r²SCAN gives Ba2HfO4 (I4/mmm, no. 139) a bulk modulus of 120 GPa.